## cubic PtYSb(100) surface (F-43m)
r²SCAN+rVV10 results
surface energy: 1.41 J/m²

## orthorhombic Y2Ge5(113) surface (Pmmn)
DFT-r2SCAN results
work function: 3.97 eV

## monoclinic Ni2CuRb3F9 (C2/m)
r²SCAN+U results
electron mass (along b): 1.9 m_e
electron mass (along c): 6.3 m_e

## orthorhombic VAg2Cs2Te4 (C222)
r²SCAN+rVV10 results
resistivity times mean free path along worst axis: 563 ×10⁻¹⁶ Ω m²
spin polarisation of current: 100 %

## orthorhombic NiScAs (Pnma)
DFT-r2SCAN results
absorption of a small sphere in water (400 to 700 nm): 13 μm²/μm³
absorption of a small sphere in water (700 to 1350 nm): 3.5 μm²/μm³

## hexagonal PdScSi (P-62m)
MACE-MPA-0 (machine-learned potential) results
bulk modulus: 122 GPa

## Mg2GaAl9 (P4/mmm)
DFT-r2SCAN results
mean Bader charge (Mg): 1.55 e
mean Bader charge (Ga): -0.75 e
mean Bader charge (Al): -0.26 e

## Ba4LaSe5 (I4/mmm)
r²SCAN+rVV10 results
permittivity at 633 nm (ε1): 3.8
permittivity at 633 nm (ε2): 0.46

## tetragonal InNiPt2 (I4/mmm)
DFT-r2SCAN results
field gradient Vzz (Ni): -10.2 ×10²¹ V/m²
field gradient's asymmetry (Ni): 0.13
quadrupole coupling size (Ni): 39.9 MHz
highest NQR line (Ni): 20.0 MHz
field gradient Vzz (In): -4.35 ×10²¹ V/m²
field gradient's asymmetry (In): 0.52

## A15 V3Pd (Pm-3n)
DFT-PBEsol results
magnetic moment: 0.00 μB per atom

## monoclinic Ga3NiCa2 (Cm)
DFT-r2SCAN results
elastic constant (C44): 44.9 GPa
elastic constant (C55): 30.6 GPa
elastic constant (C66): 40.6 GPa
elastic constant (C15): -10.6 GPa
elastic constant (C25): 17.7 GPa
elastic constant (C35): -9.0 GPa

## C40 VSi2, sheared by +2.25% between the [11-20] and [1-100] axes
SevenNet-l3i5 (machine-learned potential) results
lowest optical phonon at the zone centre (negative if imaginary): 121.9 cm⁻¹

## orthorhombic GaZnON (Pca2_1), substitutional F impurity at the O site
DFT-HSE06 results
transition level above valence band (+1/0): 2.65 eV
transition level below conduction band (+1/0): 0.03 eV

## Mg3HgTe4 (P-43m), N on Te's site
DFT-HSE06 results
transition level above valence band (+3/+1): 0.21 eV
transition level below conduction band (+3/+1): 1.77 eV
transition level above valence band (+1/0): 0.50 eV
transition level below conduction band (+1/0): 1.49 eV
transition level above valence band (0/-1): 0.52 eV
transition level below conduction band (0/-1): 1.46 eV

## RbK2Cl3 (Immm), (010) surface, 12.7 Å film
DFT-PBEsol results
surface electron affinity: 1.22 eV

## monoclinic ordered Rb1.5K0.5CuSb (Pm), -2.4% uniaxial deformation along [100]
DFT-r2SCAN results
energy relative to the unstrained cell: 0.588 meV/atom
uniaxial stress, positive in tension: -0.239 GPa